According to r2SCAN+rVV10, CaN$_3$H$_{13}$B$_2$ (#14) has an energy above hull of 22 meV/atom, a cohesive energy of 3.61 eV/atom and a density of 1.25 g/cm³.

According to HSE06+SOC, CuBaN (#15) has a undoped conductivity over relaxation time (best conducting, 300 K) of 3.8e-05 ×10¹⁸ per Ω m s, a undoped conductivity over relaxation time (best conducting, 600 K) of 0.023 ×10¹⁸ per Ω m s, a undoped conductivity over relaxation time (best conducting, 900 K) of 0.25 ×10¹⁸ per Ω m s, a undoped conductivity over relaxation time (second, 300 K) of 3.2e-05 ×10¹⁸ per Ω m s, a undoped conductivity over relaxation time (second, 600 K) of 0.020 ×10¹⁸ per Ω m s and a undoped conductivity over relaxation time (second, 900 K) of 0.22 ×10¹⁸ per Ω m s.